First-principles data

DFT (r2SCAN) run on praseodymium sesquioxide [C2/c, monoclinic] (remark: 4f moments left out) finished: net magnetic moment per f.u. = 0.00 Bohr magnetons
DFT (r2SCAN) run on iron distannide [Fddd, orthorhombic] finished: net magnetic moment per f.u. = 2.3 Bohr magnetons
revTPSS run on Nd₃Zn₄Si₄ [Immm, orthorhombic] (remark: 4f moments left out) finished: net magnetic moment per f.u. = 0.00 Bohr magnetons
DFT (r2SCAN) run on FeIn₁₂V₃O₂₈ [Imm2, orthorhombic] finished: net magnetic moment per f.u. = 0.00 Bohr magnetons
r2SCAN+rVV10 run on Na₂Li₂CaP₂ [R3̄m, rhombohedral] finished: net magnetic moment per f.u. = 0.00 Bohr magnetons
r2SCAN+U run on Cu₃NiO₆ [P2₁/m, monoclinic] (remark: the magnetic order is undecided) finished: net magnetic moment per f.u. = 0.00 Bohr magnetons
hybrid DFT (HSE06) run on SrBeP4O12 [C2] finished: net magnetic moment per f.u. = 0.00 Bohr magnetons
DFT (r2SCAN) run on Zr₂SbN₂ [P6₃/mmc, hexagonal] finished: net magnetic moment per f.u. = 0.00 Bohr magnetons
DFT (r2SCAN) run on CaZnP₂ [P2₁/m, monoclinic] finished: net magnetic moment per f.u. = 0.00 Bohr magnetons
optB86b-vdW run on Fe3Sn [Pm-3n] (remark: another spin order may be lower) finished: net magnetic moment per f.u. = 7.34 Bohr magnetons
DFT (r2SCAN) run on Sr2TeSe [R-3m] finished: net magnetic moment per f.u. = 0.00 Bohr magnetons
DFT (r2SCAN) run on Mn₂BeB₅ [Cm, monoclinic] finished: net magnetic moment per f.u. = 0.00 Bohr magnetons
hybrid DFT (HSE06) run on GdMnFeSi₂ [I4̄m2, tetragonal] (remark: other calculations of this phase find no net moment) finished: net magnetic moment per f.u. = 13.75 Bohr magnetons
DFT (r2SCAN) run on Y12Ni6In [Im-3] (remark: the magnetic order is undecided) finished: net magnetic moment per f.u. = 1.92 Bohr magnetons
DFT (r2SCAN) run on Ra2BaTiO5 [P4mm] finished: net magnetic moment per f.u. = 0.00 Bohr magnetons
DFT-PBEsol run on NaAcS2 [P2/m] finished: net magnetic moment per f.u. = 0.00 Bohr magnetons
DFT (r2SCAN) run on Y₃GeSe₂ [Immm, orthorhombic] finished: net magnetic moment per f.u. = 0.00 Bohr magnetons
DFT-PBE run on rutile-type zirconium dioxide finished: net magnetic moment per f.u. = 0.00 Bohr magnetons
DFT (r2SCAN) run on B₂O₃NH₃ [R3, rhombohedral] finished: net magnetic moment per f.u. = 0.00 Bohr magnetons
DFT (r2SCAN) run on Tl₂BaGeTe₄ [I4̄2m, tetragonal] finished: net magnetic moment per f.u. = 0.00 Bohr magnetons
optB86b-vdW run on kyawthuite (bismuth antimonate) finished: net magnetic moment per f.u. = 0.00 Bohr magnetons
hybrid DFT (HSE06) run on IrFe6Ru2 [Immm] (remark: another spin order may be lower) finished: net magnetic moment per f.u. = 20.83 Bohr magnetons
DFT (r2SCAN) run on NaRhAs [P213] finished: net magnetic moment per f.u. = 0.00 Bohr magnetons
DFT (r2SCAN) run on TiCu5Zn6 [Immm] finished: net magnetic moment per f.u. = 0.00 Bohr magnetons